Crystal & Space group & System & Method & Second-best-axis μn at 900 K computed with AMSET [cm²/(V s)] & Fraction of electron scattering due to polar phonons in the pure crystal at 900 K [%] & Inverse electron lifetime due to polar phonons in the impurity-free crystal at 900 K [per ps] & AMSET-calculated mobility at 900 K for an electron concentration of 10¹⁹ cm⁻³ [cm²/(V s)] & σ (AMSET, ne = 10¹⁹ cm⁻³, T = 900 K) [S/cm] & AMSET-calculated best-axis power factor (PF) at 900 K, maximized over electron concentration [μW/(cm K²)] \\
\hline
Ge1 I2 Y2 & R-3m & temperature: 900, carriers: electrons, doping: 19 & r²SCAN & 24 & 95 & 220.8 & 16 & 46 & 43.7 \\
ScGaS3 (scandium gallium sulfide) & Cmc2_1 & temperature: 900, carriers: electrons, doping: 19 & r²SCAN & 2 & 98 & 384.3 & 4 & 6 & 15.3 \\